1. Na₂Sr₃Cl₈ (C2/m): r2SCAN+rVV10 convex hull distance ΔE_hull 105 meV/atom, cohesive energy 4.02 eV atom⁻¹, mass per unit volume 2.47 g/cm3
2. half-Heusler YPtSb, temperature: 300: DFT-r2SCAN κ_L,c(300 K) from DFT (r2SCAN) + phonon BTE 4.18 W m⁻¹ K⁻¹
3. Ti₈C₃ON₄ (R-3m): DFT-r2SCAN real part of the dielectric function at 633 nm -2.5, absorptive part ε_2 of the complex permittivity for 633 nm light 6.3
4. CaMgGe2O6 (C2/c), (001) surface, ending in O over O, O and Ge, from the bulk band edges: DFT-HSE06 E_vac − E_VBM 7.23 eV
5. HfS₃ (P2₁/m): DFT-r2SCAN hole Fröhlich coupling constant 0.74, electron polaron coupling constant α 0.75
6. Ce₆Pd₆P₁₇ (I-43m): DFT-r2SCAN mean Bader atomic volume of cerium 21.1 Å^3, mean Bader atomic volume of palladium 19.3 Å^3, mean Bader atomic volume of phosphorus 18.9 Å^3
7. amorphous Hf66Al16Zr12Lu6 oxide: DFT-r2SCAN (remark: a learned potential made the glass) static dielectric constant ε_0 18.240
8. C₅H₃BrO₂ (Pna2₁): DFT-HSE06 calculated VBM–CBM gap 3.60 eV
9. Sr₂Pd₄AgGa₃ (P-4m2): DFT-r2SCAN N(E_F) 0.47 per eV per atom
10. VTe₄At (P-1): r2SCAN+rVV10 average net Bader charge per V atom 1.14 e, average net Bader charge per Te atom -0.20 e, average net Bader charge per At atom -0.34 e
11. Ca₃Pt₄Ge₄ (Immm): DFT-r2SCAN calculated VBM–CBM gap 0.00 eV
12. Mg₃Cd₂Se₅ (I-4m2): DFT-PBEsol lowest zone-center optical phonon frequency (negative if imaginary) 37.99 1/cm